1. C2/m SrBi2O4(100) on Pm-3m CsPbBr3(100), fit 2: r2SCAN+rVV10 interface separation energy 0.314 J/m2, shortest film–substrate distance 2.47 Å, interface dipole barrier -0.893 eV
2. LaZn2Al2 in I4/mmm: r²SCAN Drude plasma frequency 4.8 eV, RMS Fermi speed 0.76 ×10⁶ m/s, Allen–Dynes logarithmically averaged phonon energy 16 meV, root-mean-square phonon energy ħω_2 weighted by electron–phonon coupling 21 meV, electron-phonon coupling constant λ times mean square phonon energy 120 meV², median phonon energy weighted by α²F(ω)/ω 15 meV
3. BaZn3Al4 in P4/mmm: r²SCAN bare plasma frequency ωpl 5.28 eV, Fermi velocity vF (rms) 8.77 ×10⁵ m/s, interconnect figure of merit ρλ 16.4 ×10⁻¹⁶ Ω m², minimum plasma frequency 3.00 eV, largest principal value of ωp 6.10 eV, ρλ product along the best axis 12.5 ×10⁻¹⁶ Ω m²
4. lead(II) telluride (PbTe) in P6_3/mmc, (11-20) biaxial strain, ε∥ = +2.4%, ε⊥ = 0: r²SCAN softest optical mode frequency at q = 0 (negative if unstable) -53.98 cm⁻¹